Q: What does DFT-PBEsol give for cubic CrIr₃ (space group No. 221) (ε_biax = +1.5% in the (110) plane) (remark: without LO-TO splitting)?
A: The highest phonon wavenumber at q = 0 (without LO–TO splitting) is 189 cm⁻¹.

Q: What does DFT-PBEsol give for trigonal Al₂BP₂As (space group No. 156) (ε_biax = -1% in the (101̄0) plane) (remark: without LO-TO splitting)?
A: The highest phonon wavenumber at q = 0 (without LO–TO splitting) is 707 cm⁻¹.

Q: What does DFT-r2SCAN give for Ho3CuSnS7 (space group P63) (remark: without LO-TO splitting)?
A: The highest phonon wavenumber at q = 0 (without LO–TO splitting) is 391 cm⁻¹.

Q: What does DFT-r2SCAN give for InGa3AlSb5 (space group R3m) (-2% biaxial strain in the (0001) plane) (remark: without LO-TO splitting)?
A: The highest phonon wavenumber at q = 0 (without LO–TO splitting) is 328 cm⁻¹.

Q: What does MACE-MPA-0 (machine-learned potential) give for tetragonal Pb₇Bi₃O₂ (space group No. 139) (remark: without LO-TO splitting)?
A: The highest phonon wavenumber at q = 0 (without LO–TO splitting) is 206 cm⁻¹.

Q: What does PET-OMat-S (machine-learned potential) give for cubic TiZn₆Rh (space group No. 225) (remark: without LO-TO splitting)?
A: The highest phonon wavenumber at q = 0 (without LO–TO splitting) is 275 cm⁻¹.

Task: estimate the DFT-HSE06 result for rhombohedral Cd₂Zn₃S₂Se₃ (space group No. 160) (ε_biax = -2% in the (112̄0) plane) (remark: without LO-TO splitting).
Answer: highest phonon wavenumber at q = 0 (without LO–TO splitting) 333 cm⁻¹

Q: What does DFT-r2SCAN give for rhombohedral Cu₃Cr₈SnS₁₆ (space group No. 160) (remark: without LO-TO splitting)?
A: The highest phonon wavenumber at q = 0 (without LO–TO splitting) is 391 cm⁻¹.

Task: estimate the DFT-PBEsol result for CrS2 (space group Pa-3) (remark: without LO-TO splitting).
Answer: highest phonon wavenumber at q = 0 (without LO–TO splitting) 348 cm⁻¹

Q: What does r2SCAN+U give for monoclinic Ca₄MgNi₃Si₈O₂₄ (space group No. 5) (remark: without LO-TO splitting)?
A: The highest phonon wavenumber at q = 0 (without LO–TO splitting) is 1061 cm⁻¹.

Task: estimate the DFT-HSE06 result for orthorhombic Sr₂IrPtIn₄ (space group No. 38) (remark: without LO-TO splitting).
Answer: highest phonon wavenumber at q = 0 (without LO–TO splitting) 157 cm⁻¹

Q: What does PET-OMat-S (machine-learned potential) give for tetragonal CsAg₂PS₄ (space group No. 121) (remark: without LO-TO splitting)?
A: The highest phonon wavenumber at q = 0 (without LO–TO splitting) is 491 cm⁻¹.

Task: estimate the PET-MAD-S 1.6+D3(BJ) (machine-learned potential) result for InRhF6 (space group R-3) (remark: without LO-TO splitting).
Answer: highest phonon wavenumber at q = 0 (without LO–TO splitting) 591 cm⁻¹

Task: estimate the HSE06+D3(BJ) result for C12H12CrO6 (space group R3) (at 0.5 GPa) (remark: without LO-TO splitting).
Answer: highest phonon wavenumber at q = 0 (without LO–TO splitting) 3389 cm⁻¹

Task: estimate the DFT-r2SCAN result for hexagonal RbPuCO₅ (space group No. 194) (remark: doubtful; without LO-TO splitting).
Answer: highest phonon wavenumber at q = 0 (without LO–TO splitting) 1481 cm⁻¹

Q: What does PET-OMat-S (machine-learned potential) give for Fe2V2O7 (space group C2/c) (remark: without LO-TO splitting)?
A: The highest phonon wavenumber at q = 0 (without LO–TO splitting) is 962 cm⁻¹.